- Ca<sub>2</sub>PtZn<sub>2</sub> (C2/c): DFT-r2SCAN average atomic basin volume of calcium from Bader analysis 14.8 Å³, average atomic basin volume of platinum from Bader analysis 34.3 Å³, average atomic basin volume of zinc from Bader analysis 22.1 Å³
- Rb5AsS4Cl2 (Amm2): r2SCAN+rVV10 average Bader charge of Rb 0.84 e, average Bader charge of As 1.24 e, average Bader charge of S -0.92 e, average Bader charge of Cl -0.86 e
- In2Al3P4As (Imm2): PET-OMAD-S (machine-learned potential) Debye temperature (elastic) 358.1 K
- Zr2Cd (I4/mmm): DFT-r2SCAN V/N 22.2 Å³ per atom
- B<sub>6</sub>P (R-3m), on the r2SCAN structure: B3LYP calculated E<sub>gap</sub> 3.73 eV; vs experimental value: band gap = 3.3 eV (300 K, indirect)
- Y3ScO6 (Ia-3), at 600 K: DFT-r2SCAN median phonon mean free path for heat conduction 31 nm, thermal-conductivity-weighted median phonon group velocity 3.5 km/s, median heat-carrier lifetime 8.2 ps
- TmAuSn (F-43m), electrons: r2SCAN with spin–orbit coupling (remark: The undoped crystal's own electrons and holes change the coefficient by 10 μV/K or more up to 10²⁰ per cm³ at 300 K, up to 10²⁰ at 600 K and up to 10²⁰ at 900 K, and the second set's often at heavier doping and lower temperature too. Those values hang on the overlap, and on giving electrons and holes the same relaxation time. r2SCAN can close a real gap. In the DFT code and without spin-orbit coupling, HSE06 gives these bands a gap of 0.19 eV) Seebeck coefficient at 300 K and a carrier concentration of 1e+18 cm⁻³ -37 μV K⁻¹, Seebeck coefficient at 300 K and a carrier concentration of 1e+19 cm⁻³ -45 μV K⁻¹, Seebeck coefficient at 300 K and a carrier concentration of 1e+20 cm⁻³ -88 μV K⁻¹, Seebeck coefficient at 300 K and a carrier concentration of 1e+21 cm⁻³ -35 μV K⁻¹
- VFe<sub>5</sub>Al<sub>4</sub> (P4/mmm): DFT-PBEsol B<sub>0</sub> 205 GPa